Task: estimate the rev-vdW-DF2 result for hexagonal ReTiSe₄ in P6̄m2.
Answer: cell volume V (Z = 1) 126.4 Å³

Task: estimate the r²SCAN result for trigonal ThFr₂I₆ in P3̄m1.
Answer: unit cell volume 452.6 Å³ and number of formula units Z 1

Q: What does r²SCAN give for Sr2ZnSbO6 in R-3?
A: The unit cell volume (hexagonal axes) is 381.0 Å³, the number of formula units Z is 3 and the volume per atom is 12.70 Å³.

Task: estimate the r²SCAN+rVV10 result for orthorhombic MnPaSi₂ in Pnma.
Answer: unit-cell volume 267.7 Å³, number of formula units Z 4 and volume per atom 16.73 Å³

Task: estimate the r²SCAN+rVV10 result for trigonal SnCaTeO₆ in P312.
Answer: conventional cell volume (Z = 1) 119.4 Å³

Task: estimate the MACE-MPA-0 (machine-learned potential) result for rhombohedral CdMgSe₂ in R3m.
Answer: unit cell volume (hexagonal axes) 343.9 Å³, number of atoms in the cell 12 and volume per atom 28.66 Å³

Task: estimate the r²SCAN result for MoBe22 in Fd-3m.
Answer: unit-cell volume (184 atoms) 1544 Å³

Task: estimate the HSE06 result for Cs2MgSnS4 in I-42m.
Answer: conventional cell volume (Z = 2) 488.4 Å³

Task: estimate the GAM result for SrZn3Ga in I4mm.
Answer: volume of the conventional unit cell 219.6 Å³ and number of formula units Z 2

Task: estimate the GGA-PBEsol result for hexagonal Pb₂CGe in P6₃mc.
Answer: volume of the conventional unit cell 196.7 Å³ and number of atoms in the cell 8

Task: estimate the r²SCAN result for tetragonal Al₂TaZr₂ in P4/mbm.
Answer: volume of the conventional unit cell 193.6 Å³ and number of formula units Z 2

Task: estimate the r²SCAN result for CaZnSn in F-43m.
Answer: volume of the unit cell (12 atoms) 295.7 Å³